DFT results

We ran DFT-r2SCAN on Ti4NiCu in P4/mmm and found that its conventional cell volume (6 atoms) is 88.98 Å³.

We ran DFT-r2SCAN on AgRuTaO$_{5}$ in Pc, No. 7 and found that its conventional cell volume is 568.3 Å³ and its number of atoms in the cell is 48.

When MgSe in R3m is calculated with DFT (LDA), the conventional cell volume (hexagonal axes, 30 atoms) is 759.1 Å³.

When TlBiFeO$_{3}$Cl in P4/nmm, No. 129 is calculated with r²SCAN+U+rVV10, the conventional cell volume (Z = 2) is 237.2 Å³.

When Tm3Os in Pnma is calculated with DFT-r2SCAN, the conventional cell volume is 400.3 Å³ and the number of formula units Z is 4.

When SiWSe5 in I4mm is calculated with PET-OMAD-S (machine-learned potential), the conventional cell volume is 556.2 Å³ and the number of atoms in the cell is 14.

When ZrSeTe in P3m1, No. 156 is calculated with DFT (LDA), the conventional cell volume is 78.82 Å³ and the number of atoms in the cell is 3.

We ran rev-vdW-DF2 on CsSr2F5 in I4/mmm and found that its conventional cell volume (16 atoms) is 318.2 Å³.

When Ag2CdGeTeS3 in Pmn21 is calculated with DFT-r2SCAN, the conventional cell volume is 398.1 Å³, the number of formula units Z is 2 and the volume per atom is 24.88 Å³.

When Lu$_{4}$Zr$_{3}$TiO$_{14}$ in R-3m, No. 166 is calculated with DFT-r2SCAN, the conventional cell volume (hexagonal axes) is 824.1 Å³ and the number of formula units Z is 3.

When NaRhUSe3 in Cmcm is calculated with DFT-r2SCAN, the conventional cell volume (Z = 4) is 565.4 Å³.

We ran DFT-r2SCAN on CaYS$_{2}$ in P6$_{3}$/mmc, No. 194 and found that its conventional cell volume is 176.7 Å³ and its number of formula units Z is 2.

We ran DFT-PBE on TbPtSn in P-62m, No. 189 and found that its conventional cell volume is 199.1 Å³, its number of formula units Z is 3 and its volume per atom is 22.12 Å³.

When Pd$_{5}$Pb in R32, No. 155 is calculated with OFR2, the conventional cell volume (hexagonal axes) is 285.6 Å³, the number of atoms in the cell is 18 and the volume per atom is 15.87 Å³.

We ran MACE-MPA-0 (machine-learned potential) on RhNi$_{3}$Cu$_{4}$ in I4/mmm, No. 139 and found that its conventional cell volume is 191.3 Å³ and its number of formula units Z is 2.

We ran PET-OMat-S+D3(BJ) (machine-learned potential) on Cs$_{2}$KAu$_{3}$Br$_{6}$ in C2/m, No. 12 and found that its conventional cell volume is 1223 Å³, its number of atoms in the cell is 24 and its volume per atom is 50.95 Å³.